Q: What does r2SCAN give for As on the Hf site in amorphous Hf<sub>0.1667</sub>Si<sub>0.1667</sub>O<sub>0.6667</sub> (average over sites, Fermi level at the valence band maximum, elemental references black arsenic and hcp hafnium) (remark: the same calculation in HSE06 failed its lab check; a learned potential made the glass)?
A: The formation energy (charge +1) is 6.59 eV, the formation energy (charge 0) is 8.44 eV and the formation energy (charge -1) is 9.51 eV.